Computed values

Sr8Cu15InO16 (space group C2/m)
functional: DFT-HSE06
unit cell volume: 1252 Å³
number of atoms in the cell: 80
volume per atom: 15.65 Å³

CdHgTe₂ (space group No. 1)
functional: PET-MAD-S 1.6 (machine-learned potential)
unit cell volume: 380.5 Å³
number of formula units Z: 3

Pb₆S₅ (space group No. 12)
functional: rev-vdW-DF2
unit cell volume: 608.5 Å³
number of atoms in the cell: 22

Os₄Li₃Si₃ (space group No. 12)
functional: PET-MAD-S 1.6 (machine-learned potential)
unit cell volume: 242.7 Å³
number of atoms in the cell: 20